Simulation summary

CuNb2O6 (C2/m)
functional: DFT-r2SCAN
density: 5.27 g/cm³
experiment: CuNb2O6 (phase not stated): density = 5.6 g/cm³

MnC6O2N6H8 (C2/m, #12)
functional: DFT-HSE06
calculated least direct gap: 5.15 eV

SrVS$_{3}$ (Pm$\bar{3}$m), lattice parameters set to SrSiS$_{3}$ values
functional: DFT-PBEsol
elastic constant C44: 35.12 GPa
largest spin moment on one atom: 0.121 μB
Poisson's ratio (Hill average): 0.356

SrAu$_{2}$O$_{2}$ (I4$_{1}$/amd)
functional: SevenNet-l3i5 (machine-learned potential)
lowest optical phonon at the zone centre (negative if imaginary): -88.23 cm⁻¹

(1 1 1) cubic K$_{2}$GeF$_{6}$ surface, thickness t = 14.2 Å
functional: DFT-r2SCAN
calculated band gap: 7.45 eV

Ge2NdPd2 (No. 139)
functional: DFT-r2SCAN
volume: 18.9 Å³/atom

Cu$_{2}$HfSe$_{3}$ (C2/m), Fe$_{Hf}$, under the most favorable growth conditions for the defect
functional: r2SCAN with HSE06 band edges
remark: further charges may be stable
formation energy with Fermi level at valence band top (charge 0): 1.18 eV
formation energy with Fermi level at valence band top (charge -1): 1.24 eV
formation energy with Fermi level at valence band top (charge -2): 2.53 eV

CaTa$_{4}$Se$_{8}$ (R$\bar{3}$m)
functional: DFT-r2SCAN
states at Fermi level with spin-orbit coupling: 0.51 per eV per atom

Sr$_{2}$Cu$_{4}$AuAs$_{3}$ (P$\bar{4}$m2)
functional: DFT-r2SCAN
interband ε2 (0.5 eV): 15
interband ε2 (0.75 eV): 18
interband ε2 (1 eV): 16
interband ε2 (1.25 eV): 19
interband ε2 (1.5 eV): 17
interband ε2 (2 eV): 16

K$_{2}$ThRu$_{4}$Si$_{2}$P$_{2}$ (I4/mmm)
functional: r2SCAN+rVV10
density: 5.39 g/cm³
cohesive energy: 5.48 eV/atom
states at Fermi level: 0.395 per eV per atom

Li$_{3}$ScBr$_{4}$Cl$_{2}$ (C2)
functional: DFT-r2SCAN
electron mass (at 9° from [101]): 3.6 m_e
electron mass (along b): 4.5 m_e
electron mass (at 9° from [10−1]): 9.8 m_e

Co4Pd (C2/c), double counting: fixed, bands: pbesol, kelvin: 600
functional: PBEsol+DMFT at 600 K with a fixed double counting, paramagnetic
paramagnet's gap by DMFT: 0.0 eV
mass enhancement by DMFT: 2.36
electronic heat capacity coefficient γ by DMFT, per formula unit: 86.5 mJ/(mol K²)
paramagnet's largest lasting local moment along one axis by DMFT: 0.95 μB
largest instantaneous local moment along one axis by DMFT: 1.68 μB

Cu$_{2}$ZnSnSe$_{3}$S (P1)
functional: r2SCAN + spin-orbit coupling
valence split off energy: 0.092 eV
valence spin splitting: 11 meV
valence spin splitting coefficient α: 0.93 eV Å
conduction spin splitting: 9 meV
conduction spin splitting coefficient α: 0.93 eV Å

ZnGa$_{4}$As$_{4}$S (R3m)
functional: r2SCAN shifted to the HSE06 gap
refractive index at 589 nm (across c): 3.48
refractive index at 589 nm (along c): 3.47

cubic TiC(100)/tetragonal AgInS$_{2}$(101) stack
functional: r2SCAN+rVV10
shortest distance across: 2.18 Å
interface dipole: -0.78 eV

Mn2AlCr3S8 (R-3m)
functional: r2SCAN and HSE06
strongest infrared line: 324 cm-1
strongest infrared line's intensity: 1159 km/mol
total infrared intensity: 4705 km/mol
highest polar longitudinal frequency: 409 cm-1

monoclinic CuAl(001)/cubic Cu$_{3}$Au(100) stack
functional: r2SCAN+rVV10
work of separation: 3.28 J/m²
shortest distance across: 2.33 Å
contact potential: -0.134 eV

C22H14Cl2F4N6O2Zn (C2)
functional: DFT-HSE06
calculated band gap: 3.30 eV

K2Pb(SeO4)2 (R-3m)
functional: DFT-r2SCAN
field gradient Vzz (K): -1.24 ×10²¹ V/m²
field gradient's asymmetry (K): 0.00
quadrupole coupling size (K): 1.81 MHz
highest NQR line (K): 0.904 MHz
field gradient Vzz (Pb): -15.4 ×10²¹ V/m²
field gradient's asymmetry (Pb): 0.00

UNi$_{4}$Al (F$\bar{4}$3m), ε$_{biax}$ = +1% in the (001) plane
functional: r2SCAN+rVV10
volume: 13.2 Å³/atom

AgAl3P2Se2 (P-4m2)
functional: DFT-r2SCAN
volume: 22.5 Å³/atom

YGaF$_{6}$ (Fm$\bar{3}$m), holes in the valence band
functional: HSE06 + spin-orbit coupling
Seebeck coefficient at 300 K (doping 1e+18 per cm³): 823 μV/K
Seebeck coefficient at 300 K (doping 1e+19 per cm³): 625 μV/K
Seebeck coefficient at 300 K (doping 1e+20 per cm³): 426 μV/K
Seebeck coefficient at 300 K (doping 1e+21 per cm³): 229 μV/K

Ca$_{3}$Ir$_{2}$Si$_{3}$ (Cmcm)
functional: DFT-r2SCAN
colour CIELAB (L*): 73
colour CIELAB (a*): -2
colour CIELAB (b*): 2
colour CIELAB (C*): 3

CaMgSnO4 (Imma)
functional: DFT-r2SCAN
isochoric specific heat at 298 K: 0.546 J/(g K)

KFeCrS$_{3}$ (P2$_{1}$/m)
functional: DFT-HSE06
calculated band gap: 0.00 eV

AgOsF6 (R-3)
functional: DFT-r2SCAN
field gradient Vzz (Ag): -1.21 ×10²¹ V/m²
field gradient's asymmetry (Ag): 0.08
field gradient Vzz (F): 14.1 ×10²¹ V/m²
field gradient's asymmetry (F): 0.14

(01$\bar{1}$2) CrSn$_{3}$Se$_{6}$ surface (R3), top layer half a plane of Se, then Se and Se
functional: r2SCAN+rVV10
work function: 5.21 eV

PuAuAs2 (P4/nmm)
functional: DFT-r2SCAN
mean Bader basin volume (Pu): 19.7 Å³
mean Bader basin volume (Au): 19.4 Å³
mean Bader basin volume (As): 21.6 Å³

Pd$_{2}$Se$_{3}$, nanosheet
functional: DFT (LDA)
ionization energy: 5.00 eV

TiNb5N6 (R32)
functional: DFT-r2SCAN
density of states within about 0.4 eV of the Fermi level: 0.325 states/eV per atom

Fe$_{14}$O$_{15}$ (P$\bar{1}$)
functional: r2SCAN+U shifted to the HSE06 gap
calculated onset above band gap: 0.01 eV
onset of direct absorption at 10 per μm: 1.95 eV
direct absorption at 589 nm: 7.9 per μm
efficiency of an ideal solar cell 0.5 μm thick by direct absorption: 20.8 %

Ir3Zn4 (P63/m)
functional: DFT-r2SCAN
formation energy: -0.16 eV/atom